compound  symmetry  theory  magnetic moment per formula unit [μB]
Hf2CuZnGe2  Immm  r2SCAN  0.00